Calculated properties

r²SCAN run on Ba₂Zn₂AsPO in Cm, No. 8 finished: vibrational entropy (50 K) = 32.2 J/(mol K), vibrational entropy (100 K) = 93.1 J/(mol K), vibrational entropy (200 K) = 187.6 J/(mol K), vibrational entropy (298 K) = 251.3 J/(mol K), vibrational entropy (600 K) = 369.6 J/(mol K), vibrational entropy (1000 K) = 457.8 J/(mol K)
PET-OMAD-S (machine-learned potential) run on SrAuAs in P6₃/mmc, No. 194 finished: entropy at 298.15 K = 132.72 J/(mol K)
r²SCAN run on Pt₈Al₂Sb in C2/m, No. 12 finished: energy above hull = 98 meV/atom, cohesive energy = 5.55 eV/atom, states at Fermi level = 0.46 per eV per atom, unenhanced Sommerfeld coefficient = 11.9 mJ/(mol K²), density = 16.67 g/cm³, formation energy with spin-orbit coupling = -0.491 eV/atom
r²SCAN+rVV10 run on amorphous germanium-silicon-antimony-tellurium (47 at.% Ge, 13 at.% Si, 9 at.% Sb and 31 at.% Te) (remark: a learned potential made the glass) finished: vibrational entropy at 300 K = 4.73 k_B per atom, zero-point energy = 28.8 meV/atom